{"compound": "hexagonal CaAl3", "space_group": "P6_3/mmc, hexagonal", "method": "DFT (r2SCAN)", "formation energy per atom [eV/atom]": -0.20}
{"compound": "Mg2PdH4", "space_group": "I4/mmm", "method": "PET-MAD-S 1.6 (machine-learned potential)", "formation energy per atom [eV/atom]": -0.20}
{"compound": "Bi2Se", "space_group": "P-3m1", "method": "DFT-PBEsol", "formation energy per atom [eV/atom]": -0.20}
{"compound": "Fe4Ni3", "space_group": "P6/mmm", "method": "DFT (r2SCAN)", "formation energy per atom [eV/atom]": -0.01}
{"compound": "monoclinic Ca3Zn4Ga2", "space_group": "C2/m, monoclinic", "method": "DFT (r2SCAN)", "formation energy per atom [eV/atom]": -0.35}
{"compound": "rhombohedral Ti4Pt", "space_group": "R-3m, rhombohedral", "method": "hybrid DFT (HSE06)", "formation energy per atom [eV/atom]": -0.48}
{"compound": "triclinic Rb2GeO2S", "space_group": "P-1, triclinic", "method": "DFT (r2SCAN)", "formation energy per atom [eV/atom]": -1.64}
{"compound": "monoclinic Li2In(HPO4)(PO4)", "space_group": "P2_1, monoclinic", "method": "DFT (r2SCAN)", "formation energy per atom [eV/atom]": -2.28}
{"compound": "La0.25Y0.75AgSb2", "space_group": "P4/nmm", "system": "random alloy", "method": "r2SCAN+rVV10", "formation energy per atom [eV/atom]": -0.75}
{"compound": "Sn5S2Se2Te", "space_group": "R3m", "method": "GAM", "remark": "doubtful: it relaxed to a cell whose proportions differ from the given one's by over 8%", "formation energy per atom [eV/atom]": -0.30}
{"compound": "trigonal GST-427", "measured": "formation enthalpy = -134.9 kJ/mol (layered tetradymite-like, 298 K, silver-saturated, extrapolated from 455-505 K, EMF of galvanic cells)", "method": "r2SCAN+rVV10", "formation energy per atom [eV/atom]": -0.07}
{"compound": "CoSnTeO6", "space_group": "P-31c", "method": "r2SCAN+U", "formation energy per atom [eV/atom]": -1.43}